Simulation summary

orthorhombic Sr₂ScGaO₅, Sc vacancy defect by r2SCAN with HSE06 band edges => zero-phonon line for electron capture in charge state -2 2.76 eV, E_rel (e⁻ capture at q = -2) 1.22 eV, average phonon energy for electron capture in charge state -2 58 meV, Huang–Rhys factor S (lower bound, electron capture, q = -2) 20.9, configuration-coordinate crossing-point barrier for electron capture by the -2 charge state 0.49 eV, peak emission energy Eem for electron capture at charge -2 (if radiative) 1.54 eV
Ca₂CoPt₄Ge₃ [#115] by r2SCAN => Vzz at the Ca nucleus 0.95 ×10²¹ V/m², Ca NQCC (absolute value) 0.936 MHz, highest pure quadrupole resonance frequency of calcium 0.192 MHz
Mg₂BN₂Br [#15] by r2SCAN (remark: without LO-TO splitting) => highest-frequency Γ mode without LO–TO splitting 1757 1/cm
Sc₂Ga₃N₅ [#44] by r2SCAN+SOC => calculated band gap 2.90 eV
NbW [#227] by LDA => lowest ω_opt(Γ) (< 0 if imaginary) 172.2 1/cm
cadmium(II) selenide [#160] by r2SCAN+rVV10 => specific heat capacity at 300 K 0.252 J/g·K
AgCu₂PdCl₆ [#2] by r2SCAN+U+rVV10 => μ0M 0.056 T, P(EF) 100 %
C7H5CuN4S [P21/c] by r2SCAN+rVV10 => mh* along c 1.4 m_0, b-axis hole mass mh,b 17 m_0
P63/mmc Al5C3N(0001) on P63/mmc InGaO3(0001) by r2SCAN+rVV10 => work of interfacial separation 1.26 J m⁻², shortest interfacial contact distance 1.88 angstrom, interface dipole potential 0.75 eV
Mg₂ScO₃ [#71] by anisotropic Eliashberg theory in PBEsol => Tc (aniso. Eliashberg) 0.0 K
NaBC₆H₃F₅ [#4], (102̄) facet, F termination above H, from the bulk band edges by HSE06 => surface electron affinity χ 1.81 eV
HfZrZn₃ [#63] by r2SCAN => ρλ along the worst axis 32.1 ×10⁻¹⁶ Ω m²
P63/mmc Ti(0001) on Pn-3m Cu2O(111) by r2SCAN+rVV10 (remark: this method failed a lab check: work of separation) => work of interfacial separation 5.60 J m⁻²
Y₂Cu₂O₅ [#62], calculated at 300 K by r2SCAN => heat-carrier mean free path (median) 83 nm, median phonon group velocity (heat-carrying modes) 2.9 km/s, median lifetime of heat-carrying phonons 27 ps
Na₂MgSe₂ [#72] by r2SCAN+rVV10 => modulus of elasticity in shear 12.3 GPa, modulus of elasticity 32.3 GPa, Poisson's ratio 0.31, ρ_calc 3.04 g/cm³, bulk modulus B 28.0 GPa, elastic anisotropy (universal index) 0.25
Li₅Au₅Ge₂ [#166] by r2SCAN => volume-normalized absorption cross section of a small nanosphere in water (400–700 nm) 20 μm²/μm³, volume-normalized absorption cross section of a small nanosphere in water (700–1350 nm) 5.4 μm²/μm³